Calculated properties

| Formula | Symmetry | Case | Functional | Result |
|---|---|---|---|---|
| HoB2C2 | P4/mbm | electrons | HSE06 hybrid DFT | (S²σ/τ)_max at room temperature 1.4 ×10¹⁰ W/(m K² s); (S²σ/τ)_max at T = 600 K 5.2 ×10¹⁰ W/(m K² s); (S²σ/τ)_max at T = 900 K 9.2 ×10¹⁰ W/(m K² s) |
| CsAu(SO4)2 | P21/c | - | r2SCAN shifted to the HSE06 gap | refractive index along the b axis at 589 nm 1.73; refractive index at 589 nm in a direction 20° from the a axis 1.85; 589 nm refractive index for polarization 41° off the c-axis 1.95 |